Simulation summary

* KCd2InSe4 [I-42m]: r²SCAN unit-cell volume 493.4 Å³, number of formula units Z 2
* K₃SrNp₂O₉ [P3m1, No. 156]: r2SCAN+U conventional cell volume 247.2 Å³, number of formula units Z 1
* HfPb [Cmcm, No. 63]: HSE06 unit cell volume (Z = 4) 194.0 Å³, volume per atom 24.25 Å³
* HfScIr₂ [Fm3̄m, No. 225]: HSE06 conventional cell volume (16 atoms) 272.2 Å³
* Ga₆NP₃Sb₂ [P3m1, No. 156]: MACE-MPA-0 (machine-learned potential) unit cell volume (12 atoms) 262.6 Å³, volume per atom 21.88 Å³
* CdPbS₂ [P4/mmm, No. 123]: HSE06 cell volume 94.10 Å³, number of atoms in the cell 4
* Ti3N [R-3c]: PBEsol volume of the conventional unit cell (hexagonal axes) 322.2 Å³, number of formula units Z 6
* GaIn₂BN₄ [P3m1, No. 156]: PET-OMAD-S (machine-learned potential) unit cell volume (8 atoms) 96.33 Å³
* Cd₆SeSTe₄ [Cm, No. 8]: PBE volume of the unit cell (24 atoms) 799.3 Å³
* Cs₂RbTaO₈ [I4̄2m, No. 121]: LDA conventional cell volume (24 atoms) 399.5 Å³
* Li₃Cd₂In₃ [R3m, No. 160]: r2SCAN+rVV10 conventional cell volume (hexagonal axes, 24 atoms) 483.8 Å³
* RuIr₂AgCu₄ [R3̄m, No. 166]: r²SCAN unit-cell volume (hexagonal axes) 315.2 Å³, number of formula units Z 3